First-principles data

Calculations on CuGaCr₄Te₈ (F4̄3m) with r²SCAN+rVV10 yield a field gradient Vzz (Cu) of 0.00 ×10²¹ V/m², a field gradient Vzz (Ga) of 0.00 ×10²¹ V/m², a field gradient Vzz (Cr) of -1.22 ×10²¹ V/m², a field gradient's asymmetry (Cr) of 0.00, a quadrupole coupling size (Cr) of 4.41 MHz and a highest NQR line (Cr) of 2.20 MHz.
Calculations on the 193Ir Mössbauer spectrum of La₂MgIr₄Ge₃ (P4̄m2) with r²SCAN yield a mean isomer shift against Ir metal of 0.31 mm/s.
With r²SCAN, we obtain for FrScF₄ (Cmcm) a nearest neighbours (Sc–F) of 1.97 Å and a nearest neighbours (Fr–F) of 3.02 Å.
With GGA-PBEsol, we obtain for a freestanding sheet of SnPS₃ an ionization energy of 5.68 eV.
Calculations on Be2ZnSe3 (Cc) with r²SCAN yield a shortest distance from Be to its first shell of neighbours of 2.224 Å and a longest distance from Be to its first shell of neighbours of 2.270 Å.
Calculations on AlGeTe (R3̄m) with r²SCAN+rVV10 yield a band centre from the valence band top (filled shells, Te 5s) of -11.89 eV, an electrons per atom (filled shells, Te 5p) of 4.3 and a band centre from the valence band top (filled shells, Te 5p) of -3.41 eV.
Calculations on negative charge carriers (e⁻) in In₂SiS₃ (P1̄) with r²SCAN + spin-orbit coupling (remark: The undoped crystal's own electrons and holes change the coefficient by 10 μV/K or more up to 10¹⁸ per cm³ at 900 K, and the second set's often at heavier doping and lower temperature too. Those values hang on the gap, and on giving electrons and holes the same relaxation time. r2SCAN usually makes a gap too narrow. HSE06 gives these bands a gap of 1.02 eV) yield a Seebeck coefficient at 900 K (doping 1e+18 per cm³) of -327 μV/K, a Seebeck coefficient at 900 K (doping 1e+19 per cm³) of -446 μV/K, a Seebeck coefficient at 900 K (doping 1e+20 per cm³) of -260 μV/K and a Seebeck coefficient at 900 K (doping 1e+21 per cm³) of -99 μV/K.
With r²SCAN, we obtain for Sr₂Pd₆GaSi (C2/m) a mean interband ε2 from 800 to 2500 nm of 25.
With HSE, we obtain for HfZr₂PdNi₃Sb₄ (Pm) a density of states within about 0.4 eV of the Fermi level of 0.305 states/eV per atom.
With r²SCAN+rVV10, we obtain for ZnIBr (Ima2) a mean Bader basin volume (Zn) of 14.5 Å³, a mean Bader basin volume (I) of 48.8 Å³ and a mean Bader basin volume (Br) of 39.4 Å³.
Calculations on Ca₂RhZrO₆ (P2₁/c) (at 600 K) with r²SCAN yield a cubic forces at classical thermal displacements percent of harmonic of 22, a four phonon percent of heat carrying phonons scattering of 13 and a tunnelling percent of conductivity of 22.
With r²SCAN, we obtain for FeSi-type RuSi (P213) (-1.5% uniaxial strain along [001]) a lowest optical phonon at the zone centre (negative if imaginary) of 166.3 cm⁻¹.
With r²SCAN, we obtain for MgZr₃N (C2/m) a resistivity times mean free path along worst axis of 36.3 ×10⁻¹⁶ Ω m².
Calculations on TiIr₃(100) on Cu₂ZnGeSe₄(001) with r²SCAN+rVV10 yield a shortest distance across of 2.57 Å and an interface dipole of 0.357 eV.
Calculations on the (100) surface of VMoRu (P4/nmm) (12.1 Å film) with HSE yield a density of states within about 0.2 eV of the Fermi level of 0.631 states/eV per atom.
With GGA-PBEsol, we obtain for Ni substituting for Co in Cs2CoF6 (Fm-3m) (1 in 4) a density of states within about 0.4 eV of the Fermi level of 0.363 states/eV per atom, a spin polarisation near the Fermi level of -92.83 %, a net spin moment of the cell of 3 μB and a largest spin moment on one atom of 0.792 μB.